Calculated properties

Formula  Symmetry  Functional  Magnetization M [μB per atom]
cubic NaCuH3  Pm-3m, no. 221  DFT-PBE  0.0